Simulation summary

With r²SCAN+rVV10, we obtain for C₁₆H₁₄O₆Zn in P2₁ an electron effective mass along the b axis of 5.3 m₀ and an a-axis electron effective mass of 5.8 m₀. With r²SCAN+U, we obtain for Mg₂Co₃O₈ in P6₃mc a me* (∥ ab) of 1.9 m₀. With r²SCAN+rVV10, we obtain for SrGeSe₃ in C2/m an electron effective mass at 17° from the normal to the bc plane of 0.23 m₀, an electron effective mass along the b axis of 0.36 m₀ and an electron effective mass at 17° from the c axis of 0.61 m₀. Calculations on K₄BaV₆O₁₈ in R3c with DFT-r2SCAN yield a me* (∥ ab) of 19 m₀ and a me*[001] of 18 m₀. Calculations on GaGeTe (gallium germanium telluride) in R-3m with r²SCAN+rVV10 yield a me* (∥ ab) of 0.22 m₀ and a me*[001] of 0.24 m₀. Calculations on ZrGeSe₃S in Cmc2₁ with r²SCAN+rVV10 yield an a-axis electron effective mass of 0.34 m₀, an electron effective mass along the b axis of 0.98 m₀ and a me*[001] of 1.4 m₀. With r²SCAN+rVV10, we obtain for LiScP₂S₆ in P-31c a me* (∥ ab) of 0.92 m₀ and a me*[001] of 22 m₀. Calculations on Y₂I₃ in C2/m with r²SCAN+rVV10 yield an electron effective mass along the b axis of 0.81 m₀, an electron effective mass at 5° from the c axis of 1.4 m₀ and an electron effective mass at 5° from the normal to the bc plane of 2.2 m₀. Calculations on CsKCdH₄ in Cmcm with DFT-r2SCAN yield a me*[001] of 0.43 m₀, an electron effective mass along the b axis of 0.53 m₀ and an a-axis electron effective mass of 1.1 m₀. Calculations on V₂P₄S₁₃ in P-1 with r²SCAN+rVV10 yield an effective mass of electrons at an angle of 8° to the crystallographic b axis of 27 m₀. Calculations on KNaCd3O4 in Cm with DFT-r2SCAN yield an electron effective mass along the b axis of 0.23 m₀, an effective electron mass at 20° to the ab-plane normal of 0.24 m₀ and a me* (20° from [100]) of 0.34 m₀. With DFT-r2SCAN, we obtain for Zr(Se₂O₅)(SeO₄) in Cc an electron effective mass at 11° from the c axis of 1.3 m₀, an electron effective mass along the b axis of 2.2 m₀ and an electron effective mass at 11° from the normal to the bc plane of 3.9 m₀.